Within r2SCAN meta-GGA, a (0001) slab of PtIr in R-3m (slab: large) is found to have a *OH adsorption energy ΔE from r2SCAN of 0.82 eV, a *OOH adsorption energy ΔE from r2SCAN of 3.94 eV and a r²SCAN relative adsorption energy ΔΔE_ads(OH − OOH) of -3.116 eV.